| Formula | Space group | Theory | Result |
|---|---|---|---|
| NaAg3O2 | Ibam | r²SCAN | highest polar longitudinal frequency 544 cm-1 |
| CsBaAs3 | C2/m | r2SCAN+rVV10 | quadrupole coupling size (Ba) 35.1 MHz; highest NQR line (Ba) 17.8 MHz |
| Ru2AgZn9 | P4/mmm | r²SCAN | width of hyperbolic range 0.00 eV; mean interband ε2 from 800 to 2500 nm 32 |
| Na2CaUO4 | P2/m | HSE | calculated least direct gap 2.65 eV |